Calculated properties

According to r2SCAN, CaMgTl2Al in F222 has a cell volume per atom of 25.5 A^3/atom.

At the r2SCAN+rVV10 level, half-Heusler ScPdBi (face: (1 0 0)) shows a surface energy of the most stable (100) termination of 1.01 J/m^2 and a (100) work function for the energetically most favorable termination of 3.58 eV.

According to r2SCAN+rVV10, Ba2Ir2GeSi in P4mm has a crystal binding energy relative to isolated atoms of 5.49 eV/atom, a mass per unit volume of 7.54 g cm⁻³ and a SOC-corrected formation energy of -0.715 eV/atom.

At the r2SCAN+rVV10 level, AuSbP5 in P21/m (spin polarization neglected) shows a cell volume per atom of 21.1 A^3/atom.

At the r2SCAN+rVV10 level, LaIrFeB2 in I-4m2 shows an electronic DOS in a window of about ±0.2 eV centered on the Fermi energy of 0.377 states/eV per atom.

According to r2SCAN with HSE06 band edges, the Sb_{Ge} defect in CuGePS in R3m has a ZPL for capture of a valence-band hole (initial charge state 0) of 0.40 eV, an E_rel (h⁺ capture at q = 0) of 0.15 eV, an avg. phonon energy (h⁺ capture at q = 0) of 36 meV, a lower bound on the Huang–Rhys factor S for hole capture in charge state 0 of 4.3, a classical hole capture barrier (q = 0) of 0.10 eV and a luminescence band maximum for radiative capture of a hole by the defect with charge 0 of 0.25 eV.

According to SevenNet-0 (machine-learned potential), Sn5S2Te3 in Cm ((001) plane strained biaxially by -2%) (remark: doubtful: it relaxed to a cell whose proportions differ from the given one's by over 8%) has a frequency of the lowest Γ-point optical mode (negative values denote imaginary frequencies) of 25.95 cm-1.

According to r2SCAN+rVV10, Ba4Ti3O10 in Fmm2 has a bulk modulus B0 of 115 GPa.

According to r2SCAN with spin–orbit coupling, CuGaTe2 in P3m1 (remark: The undoped crystal's own electrons and holes change the coefficient by 10 μV/K or more up to 10²⁰ per cm³ at 300 K, up to 10²¹ at 600 K and up to 10²¹ at 900 K, and the second set's often at heavier doping and lower temperature too. Those values, of which some even have their sign reversed, hang on the overlap, and on giving electrons and holes the same relaxation time. r2SCAN can close a real gap) has a thermoelectric power of the undoped crystal at room temperature of -43 μV/K, a thermoelectric power of the undoped crystal at 600 K of -72 μV/K and a thermoelectric power of the undoped crystal at 900 K of -80 μV/K.

According to r2SCAN, recoil-free γ-ray resonance absorption by iridium-193 in BaIrPd2In4 in R-3m has an Ir IS vs. Ir metal of -1.11 mm/s.

At the r2SCAN+rVV10 level, Ba2MnZrSe5 in Cmc21 (at 300 K) shows a median group velocity of heat-carrying phonons along the direction of lowest thermal conductivity of 1.4 km/s and a median τph (heat carriers, lowest-κ direction) of 17 ps.

At the r2SCAN level, B2 YZn in Pm-3m shows an unscreened intraband plasma energy of 4.45 eV, a lowest bulk plasmon energy of 12.77 eV, a solar energy absorption of an opaque layer of 48 %, a visible light transmission (VLT) through a 10 nm film of 26 % and an avg. Im ε_inter for λ from 800 to 2500 nm of 12.

According to r2SCAN with spin–orbit coupling, holes in Rb2PdI2Br4 in I4/mmm (remark: The undoped crystal's own electrons and holes change the coefficient by 10 μV/K or more up to 10¹⁸ per cm³ at 300 K, up to 10¹⁹ at 600 K and up to 10²⁰ at 900 K, and the second set's often at heavier doping and lower temperature too. Those values, of which some even have their sign reversed, hang on the gap, and on giving electrons and holes the same relaxation time. r2SCAN usually makes a gap too narrow. HSE06 gives these bands a gap of 0.85 eV) has a Seebeck coefficient α for a doping density of 1e+18/cm³ at 600 K of -273 μV/K, a Seebeck coefficient α for a doping density of 1e+19/cm³ at 600 K of 86 μV/K, a Seebeck coefficient α for a doping density of 1e+20/cm³ at 600 K of 249 μV/K and a Seebeck coefficient α for a doping density of 1e+21/cm³ at 600 K of 103 μV/K.

At the r2SCAN with spin–orbit coupling level, CuAlGeTe4 in I-4 (remark: The undoped crystal's own electrons and holes change the coefficient by 10 μV/K or more up to 10¹⁸ per cm³ at 300 K, up to 10¹⁹ at 600 K and up to 10²⁰ at 900 K, and the second set's often at heavier doping and lower temperature too. Those values hang on the gap, and on giving electrons and holes the same relaxation time. r2SCAN usually makes a gap too narrow. HSE06 gives these bands a gap of 0.56 eV) shows an undoped electrical conductivity over relaxation time at room temperature of 0.036 ×10¹⁸ per Ω m s, an undoped electrical conductivity over relaxation time at 600 K of 0.48 ×10¹⁸ per Ω m s and an undoped electrical conductivity over relaxation time at 900 K of 1.6 ×10¹⁸ per Ω m s.

According to PBEsol, a neutral Ga vacancy (next to 6 Ga, 1 In and 3 Zn) in Zn6InGa8 in R-3 (30-atom cell) has an electronic DOS in a window of about ±0.4 eV centered on the Fermi energy of 0.346 states/eV per atom.

At the r2SCAN level, TiTa3B8 in P6/mmm shows a bulk modulus B0 of 301 GPa.